SrCa3Sn2O8 [No. 6] by rigid-ion Morse (force field) → volume of the conventional unit cell 190.8 Å³, number of atoms in the cell 14
YPtZn [No. 107] by MACE-MPA-0 (machine-learned potential) → volume of the conventional unit cell (Z = 2) 118.7 Å³, volume per atom 19.78 Å³
Hf2VSe6 [No. 12] by rev-vdW-DF2 → cell volume (18 atoms) 429.9 Å³, volume per atom 23.88 Å³
LiBeAs [No. 194] by revTPSS → volume of the unit cell (Z = 2) 77.83 Å³
Ni2AgSn2 [No. 156] by DFT-PBEsol → unit cell volume (Z = 1) 83.19 Å³
Ag3SbSe2S2 [No. 5] by DFT-HSE06 → unit cell volume 420.0 Å³, number of formula units Z 2
Sr2Co2O5 [No. 123] by r2SCAN+U → unit cell volume (9 atoms) 112.2 Å³
CdZnAlGa3O8 [No. 8] by DFT-PBE → unit cell volume 310.7 Å³, number of atoms in the cell 28
Sn2ZrTiO6 [No. 99] by revTPSS → cell volume (10 atoms) 134.5 Å³
potassium germanium bromide [No. 9] by r2SCAN+rVV10 → cell volume (Z = 4) 662.4 Å³, volume per atom 33.12 Å³
PtSTe [No. 216] by revTPSS → volume of the unit cell (48 atoms) 1195 Å³
MgCu2-type terbium dialuminide by BEEF-vdW → unit cell volume (24 atoms) 487.9 Å³